First-principles data

With r2SCAN+DMFT at 600 K with a fixed double counting, we obtain for the Tc-Ni compound TcNi [P4/mmm] (double counting: fixed, kelvin: 600) a smaller of the magnetic-ion shares of the valence and conduction band edge states in DMFT, taken as 0 when no gap exists or a wide band sets it of 0.00 %.
With r2SCAN+DMFT at 600 K, we obtain for h-ditungsten trinitride (double counting: following, bands: r2scan, kelvin: 600) a smaller of the magnetic-ion shares of the valence and conduction band edge states in DMFT, taken as 0 when no gap exists or a wide band sets it of 0.00 %.
Calculations on CrTiN [P4/nmm] (double counting: following, bands: pbesol, kelvin: 600) with PBEsol+DMFT at 600 K yield a smaller of the magnetic-ion shares of the valence and conduction band edge states in DMFT, taken as 0 when no gap exists or a wide band sets it of 0.00 %.
With PBEsol+DMFT at 600 K with a fixed double counting, we obtain for the Fe-Co compound Fe7Co [Im-3m] (double counting: fixed, bands: pbesol, kelvin: 600) a smaller of the magnetic-ion shares of the valence and conduction band edge states in DMFT, taken as 0 when no gap exists or a wide band sets it of 0.00 %.
With r2SCAN+DMFT at 600 K with a fixed double counting, we obtain for TiAsTe [Immm] a smaller of the magnetic-ion shares of the valence and conduction band edge states in DMFT, taken as 0 when no gap exists or a wide band sets it of 0.00 %.
With r2SCAN+DMFT at 600 K, we obtain for barium molybdenum technetium oxide (Ba3MoTcO7) [Cmcm] (double counting: following, bands: r2scan, kelvin: 600) a smaller of the magnetic-ion shares of the valence and conduction band edge states in DMFT, taken as 0 when no gap exists or a wide band sets it of 0.00 %.
With r2SCAN+DMFT at 600 K with a fixed double counting, we obtain for Sc3Co2Al9 [Immm] (double counting: fixed, bands: r2scan, kelvin: 600) a smaller of the magnetic-ion shares of the valence and conduction band edge states in DMFT, taken as 0 when no gap exists or a wide band sets it of 0.00 %.
Calculations on hafnium molybdenum nitride (HfMoN) [P4/nmm] with PBEsol+DMFT at 600 K yield a smaller of the magnetic-ion shares of the valence and conduction band edge states in DMFT, taken as 0 when no gap exists or a wide band sets it of 0.00 %.